Calculated properties

crystal  space group  method  result
beryllium tin antimonide (BeSnSb2)  I-42d  HSE06+D3  volume of the unit cell 424.2 Å³; number of atoms in the cell 16
gold indium gallium telluride (Au2InGaTe4)  I-42m  r²SCAN  conventional cell volume (16 atoms) 506.9 Å³
yttrium titanium oxide (YTi15O24)  Cm  r2SCAN+U  cell volume (80 atoms) 924.0 Å³
hafnium zirconium sulfide (Hf2Zr4S3)  P-1  N12  unit cell volume 172.8 Å³; number of formula units Z 1